learned potential, on a structure that it relaxed and DFT didn't gives a (100)-oriented TiFeN2 surface (No. 227) (slab: large) a machine-learning force field (MLFF) adsorption energy ΔE_ads of F at a geometry relaxed only with the MLFF of -0.85 eV.